Simulation summary

Crystal, Space group, Theory, Volume-normalized absorption cross section of a small nanosphere in water (400–700 nm) [μm²/μm³], Volume-normalized absorption cross section of a small nanosphere in water (700–1350 nm) [μm²/μm³]
Sc4SiAsS2, P2/m, r²SCAN, 17, 8.3